SevenNet-l3i5 (machine-learned potential) gives Al₃WHf₂ (R3̄m, rhombohedral) an E_form of -0.38 eV/atom.
r2SCAN meta-GGA gives Ni₈Sc₃Sb (R3m, rhombohedral) an E_form of -0.42 eV/atom.
r2SCAN meta-GGA predicts that CuMnSc₂C (P4/mmm, tetragonal) has an E_form of -0.37 eV/atom.
PET-OMat-S (machine-learned potential) predicts that NbRbBr₃ (P6₃/mmc, hexagonal) has an E_form of -1.19 eV/atom.
r2SCAN+U gives CuTmO₂ (R3̄m, rhombohedral) an E_form of -2.76 eV/atom.
r2SCAN meta-GGA gives La₄TlNa₃Se₈ (R3̄m, rhombohedral) an E_form of -1.92 eV/atom.
r2SCAN meta-GGA predicts that Al₇AuBa₂ (P4̄m2, tetragonal) has an E_form of -0.36 eV/atom.
HSE06+D3 predicts that delta-NaAsSe₂ has an E_form of -0.61 eV/atom.
r2SCAN meta-GGA predicts that VSrNaS₄ (P2₁/m, monoclinic) has an E_form of -1.49 eV/atom.
r2SCAN meta-GGA gives AlTa3(PO4)6 (R3) an E_form of -2.74 eV/atom.
r2SCAN meta-GGA predicts that NbFeAl2 (P4/mmm) has an E_form of -0.28 eV/atom.
TM gives GeS2 (I-42d) an E_form of -0.43 eV/atom. In experiments on GeS2 (phase not stated), the formation enthalpy is -125.4 kJ/mol (298 K).
TM gives NiNbTa (Fmmm, orthorhombic) (remark: doubtful: it includes the strain energy of another functional's geometry) an E_form of -0.20 eV/atom.
r2SCAN meta-GGA predicts that In₂SiClF₅ (I4mm, tetragonal) has an E_form of -2.47 eV/atom.
r2SCAN+rVV10 predicts that ZnCeKSe₃ (Cmcm, orthorhombic) has an E_form of -1.60 eV/atom.
optB86b-vdW predicts that ZrSeS (P3m1, trigonal) has an E_form of -1.50 eV/atom.
r2SCAN meta-GGA gives Pt₃LaP (P4mm, tetragonal) an E_form of -1.13 eV/atom.
r2SCAN+rVV10 predicts that CuInUSe3 (Cmcm) has an E_form of -0.93 eV/atom.
r2SCAN+rVV10 gives SbAsSe₂S (P2₁/c, monoclinic) an E_form of -0.21 eV/atom.
BLYP gives La₂BaO₂ (I4/mmm, tetragonal) (remark: doubtful: it includes the strain energy of another functional's geometry) an E_form of -2.32 eV/atom.
r2SCAN meta-GGA gives monoclinic indium vanadate (C2/m, monoclinic) an E_form of -2.26 eV/atom.
r2SCAN meta-GGA gives LiAgGa2Sn2Se8 (Imm2) an E_form of -0.56 eV/atom.
MACE-MPA-0 (machine-learned potential) gives Ga2AlB2As5 (Cm) an E_form of -0.07 eV/atom.
r2SCAN+U gives V₂PaThO₈ (I4̄, tetragonal) an E_form of -3.31 eV/atom.